Calculated properties

When Au3Ag (space group I4/mmm) is calculated with r2SCAN meta-GGA, the formation energy per atom is -0.06 eV per atom.

We ran r2SCAN meta-GGA on CaNi$_{2}$Si$_{3}$ (space group C2/m) and found that its magnetization M is 0.00 μ_B/atom.

When Ga$_{2}$ScAl$_{3}$N$_{4}$P$_{2}$ (space group Cm) (biaxially strained by +1% in the (001) plane) is calculated with HSE06 hybrid DFT, the maximum distance from Sc to its first-shell neighbors is 2.133 Å and the (001) out-of-plane strain is -0.674 %.

We ran r2SCAN+rVV10 on AsTeBr (space group P3m1) and found that its electron effective mass is 0.27 m0.